DFT results

1. TiSnS4 in Pc, #7: HSE06 (remark: doubtful: the k-points may have missed a band edge, or a crossing of bands) calculated bandgap energy 0.55 eV